Simulation summary

Formula & Theory & Calculated energy band gap [eV] \\
\hline
L12 Ni₃Pt & HSE06 hybrid DFT & 0.00 \\